Computed values

According to r2SCAN, Pd$_{2}$ScY$_{2}$ (P4/mbm, #127) has a Re(ε) at 633 nm of -5.9 and an imaginary part of the dielectric function at 633 nm of 16. According to rVV10, GeBi$_{4}$Te$_{7}$ (P$\bar{3}$m1, #164) (-3% biaxial strain in (0001), no Poisson relaxation) has an energy relative to the unstrained structure of 18.71 meV per atom and an avg. in-plane stress (+ = tension) of -3.072 GPa. At the r2SCAN+U level, V$_{2}$SiO$_{5}$ (Fddd, #70) shows a square root of the a-axis mean-square displacement of V at 298 K of 0.058 angstrom, a root-mean-square displacement of vanadium atoms along b at 298 K of 0.060 angstrom, a √⟨u_c²⟩ of V at 298 K of 0.071 angstrom, a square root of the a-axis mean-square displacement of Si at 298 K of 0.054 angstrom, a root-mean-square displacement of silicon atoms along b at 298 K of 0.059 angstrom and a √⟨u_c²⟩ of Si at 298 K of 0.066 angstrom. At the r2SCAN level, MnPt7Sb2 (I4/mmm) shows a net spin moment of 0.0 μ_B/atom. At the M06-SX level, Cs$_{2}$H$_{2}$FCl$_{3}$ (Fmm2, #42) (uniaxially strained by +2.4% along [100]) shows a calculated band-gap energy of 6.0 eV. At the r2SCAN level, Al$_{8}$Fe$_{2}$La (110) (Pbam, #55) (a half layer of Al termination above Al) shows an on-site magnetic moment μ of the outermost Fe atoms of 2.23 μ_B. At the r2SCAN level, SrMg11Al (C2/m) shows a spectral width of the indefinite-permittivity range of 0.00 eV and an interband ε$_{2}$ averaged over 800–2500 nm of 69. According to r2SCAN+rVV10, Rb2OsBr6 (I4/mmm) has a hull distance of 0.0 meV per atom, an energy of cohesion of 3.22 eV per atom, a calculated density of 5.03 g/cc and a formation enthalpy with spin-orbit coupling of -1.086 eV per atom. According to r2SCAN+rVV10 with dielectric-dependent hybrid r2SCAN band edges, zinc-blende BeTe (110) grown on tetragonal CuGaSe$_{2}$ (110) (remark: this method missed its lab check) has a band offset CBM(BeTe) − CBM(CuGaSe$_{2}$) of 1.40 eV. At the r2SCAN+rVV10 level, CeTl$_{2}$S$_{3}$ (C2/m, #12) shows a m*$_{h}$ (7° off [10$\bar{1}$]) of 0.44 m_e, a hole effective mass along [010] of 1.1 m_e and a m*$_{h}$ (5° off [101]) of 1.3 m_e. At the N12-SX level, YKO$_{2}$ (11$\bar{2}$0) (P6$_{3}$/mmc, #194) (t$_{film}$ = 6.9 Å) shows a calculated minimum direct band gap of 2.861 eV. According to r2SCAN, AlCo$_{2}$Ge (Fm$\bar{3}$m, #225) has a net spin moment of 0.3 μ_B/atom. At the r2SCAN+U and HSE06 level, NH4NaMnP2O7·3H2O (Cc) shows a centre of the most intense infrared absorption band of 3533 cm^-1, a maximum IR mode intensity of 1429 km/mol, a summed IR intensity ΣI_IR of 19514 km/mol and a highest infrared-active longitudinal optical mode frequency of 3613 cm^-1. At the HSEsol level, PtHfSe$_{4}$ (C2/m, #12) shows a calculated minimum direct band gap of 1.116 eV. At the mBEEF level, Pb-site Ru in α-lead monoxide (P4/nmm, #129) (1 out of 16) (remark: doubtful: differences from other cells or methods may come from unequal k-meshes, smearings or other settings) shows a highest spin moment of any atom of 1.616 μ_B. At the r2SCAN level, spinel zinc aluminum selenide shows a κ$_{L}$ along the highest-κ direction at 300 K (r2SCAN, BTE) of 8.15 W m-1 K-1. At the SevenNet-l3i5 (machine-learned potential) level, zincblende SiGe (shear strain of +1.5% between the [001] and [110] directions) shows an energy relative to the unstrained structure of 0.698 meV per atom and a τ$_{shear}$ of 0.681 GPa. According to LDA, Se substituting for As in Sc4AsSb3 (Cmmm) (1 in 4) has a DOS within ~0.4 eV of E$_{F}$ of 0.234 states/eV per atom. According to r2SCAN+rVV10, Cu$_{2}$RbI$_{3}$ (Cmcm, #63) has a mean Rb Bader volume of 29.6 Å³, a mean Cu Bader volume of 15.0 Å³ and a mean I Bader volume of 45.1 Å³. According to r2SCAN, PdIr$_{2}$Mg$_{3}$La$_{3}$ (P$\bar{6}$2m, #189) has a main component V$_{zz}$ of the EFG tensor at La of -2.63 ×10²¹ V/m², a size of the La NMR quadrupolar coupling C$_{Q}$ of 13.1 MHz, a highest zero-field quadrupole resonance frequency of the La nuclei of 2.74 MHz, a main component V$_{zz}$ of the EFG tensor at Mg of -0.56 ×10²¹ V/m² and a quadrupole asymmetry parameter for magnesium of 0.96. At the HSE06 level, ZnCd$_{2}$MgSO$_{3}$ (Pm, #6) (remark: without LO-TO splitting) shows a maximum zone-center phonon frequency (no LO-TO splitting) of 530 cm^-1. According to PBEsol, MgCu2GeO4 (I-4) (remark: without LO-TO splitting) has a maximum zone-center phonon frequency (no LO-TO splitting) of 671 cm^-1. At the r2SCAN level, Ga$_{3}$ZnTi$_{2}$ (Cmmm, #65) shows a Re(ε) at 633 nm of 5.9 and an imaginary part of the dielectric function at 633 nm of 20. According to r2SCAN, Zn$_{2}$Pt$_{2}$Ti (Cmmm, #65) has a Re(ε) at 633 nm of -2.7 and an imaginary part of the dielectric function at 633 nm of 16.